DFT results

Task: estimate the Boltzmann equation in PET-MAD, on a structure that the potential relaxed and DFT didn't result for trigonal V6PtHgBa10O24 [P3, trigonal] (temperature: 300).
Answer: average fractional linewidth Γ/ω at T = 300 K from the phonon BTE with an ML potential 8.09 %